Calculated properties

According to r²SCAN, Fe<sub>2</sub>MnAl (I4mm) has a mean on site force constant (Fe) of 119 N/m, a mean on site force constant (Mn) of 148 N/m and a mean on site force constant (Al) of 147 N/m. At the r²SCAN level, RhAsS (P2<sub>1</sub>3) shows a mean on site force constant (Rh) of 278 N/m, a mean on site force constant (As) of 238 N/m and a mean on site force constant (S) of 205 N/m. According to r²SCAN, Zn2PtO4 (P4322) has a mean on site force constant (Zn) of 153 N/m, a mean on site force constant (Pt) of 709 N/m and a mean on site force constant (O) of 232 N/m. According to r2SCAN+rVV10, AgGaTe<sub>2</sub> (R3m) has a mean on site force constant (Ag) of 71 N/m, a mean on site force constant (Ga) of 94 N/m and a mean on site force constant (Te) of 108 N/m. According to r²SCAN, Ba<sub>2</sub>In<sub>2</sub>O<sub>5</sub> (Pmm2) has a mean on site force constant (Ba) of 111 N/m, a mean on site force constant (In) of 264 N/m and a mean on site force constant (O) of 134 N/m. At the r2SCAN+rVV10 level, BiI<sub>3</sub> (P-31m) shows a mean on site force constant (Bi) of 90 N/m and a mean on site force constant (I) of 47 N/m. At the r2SCAN+rVV10 level, C8H4K2O4 (P21/c) shows a mean on site force constant (K) of 50 N/m, a mean on site force constant (H) of 227 N/m, a mean on site force constant (C) of 797 N/m and a mean on site force constant (O) of 400 N/m. According to r2SCAN+U, Ni<sub>2</sub>Sc<sub>2</sub>O<sub>7</sub> (Fd-3m) has a mean on site force constant (Ni) of 560 N/m, a mean on site force constant (Sc) of 190 N/m and a mean on site force constant (O) of 255 N/m.